Calculated properties

PBEsol predicts that CaLa2Mg (P4mm) has a lowest optical phonon at the zone centre (negative if imaginary) of 64.42 cm⁻¹.
Experimentally, HgIn2Te4 (I-4) has a band gap of 0.86 eV (defect chalcopyrite, 298 K, structure assignment uncertain). r2SCAN+D4 gives defect chalcopyrite HgIn2Te4 a calculated band gap of 1.0 eV.
PET-OMat-S (machine-learned potential) predicts that Hf5Co (Cmmm, No. 65) (remark: without LO-TO splitting) has a top optical phonon of 184 cm⁻¹.
PET-MAD-S 1.6+D3(BJ) (machine-learned potential) predicts that O (oxygen) (C2/m, No. 12) has a volume of 12 Å³ per atom.
r2SCAN+rVV10 gives AcIn2PuTe4 (P2/m, No. 10) a distance to the next valence band of its spin of 0.35 eV.
PBEsol gives a neutral I-on-Ge antisite in RbGeBr2I (P2_1/m, No. 11) (simulation box of 30 atoms) a net spin moment of the cell of 1 μB and a largest spin moment on one atom of 0.184 μB.
r²SCAN gives Hf6BTe2 (P-62m, No. 189) an energy of formation of -0.5 eV per atom.
r2SCAN+rVV10 predicts that amorphous Al94Zr6 oxynitride with 12% N (remark: a learned potential made the glass) has a density of 3.332 g/cm³, a Young's modulus of 165.089 GPa, a mean coordination of the cations of 4.580, a mean bond length of 1.844 Å and a formation energy of -2.987 eV/atom.
r²SCAN predicts that Ca2Cu2Al3 (C2/m, No. 12) has a mean Bader basin volume (Ca) of 15.0 Å³, a mean Bader basin volume (Cu) of 25.7 Å³ and a mean Bader basin volume (Al) of 18.6 Å³.
SevenNet-0+D3(BJ) (machine-learned potential) predicts that BaSrSe2O6 (R-3, No. 148) (remark: without LO-TO splitting) has a top optical phonon of 782 cm⁻¹.
Measurements on CrSi2 (P6222) find a smallest direct gap of 0.67 eV (optical absorption). LAK predicts that C40 chromium disilicide has a calculated least direct gap of 0.94 eV.
Measurements on LiTaO3 (R3c) find a band gap of 4.7 eV. r2SCAN + spin-orbit coupling gives LiTaO3 (lithium tantalate) (P4/mbm, No. 127) a r2SCAN gap with the coupling of 2.78 eV.
r2SCAN+rVV10 predicts that KBeAlAsP (Imm2, No. 44) has a net moment of 0.0 μB per atom.
r2SCAN+rVV10 predicts that Im-3m Nb(110)/Pm-3m KMnF3(110) (remark: this method failed a lab check: work of separation) has a work of separation of 1.18 J/m².
r2SCAN+rVV10 gives Sb4Te3 (R-3m, No. 166) a states at Fermi level with spin-orbit coupling of 0.06 per eV per atom.
SevenNet-l3i5 (machine-learned potential) predicts that Cs2LiTlCl6 (Fm-3m, No. 225) has a volume of 30 Å³ per atom.